Calculated properties

## Ag2Zn2AlGaTe6 in P1
hybrid DFT (HSE06) results
mean distance from Al to its 4 nearest neighbours: 2.643 Å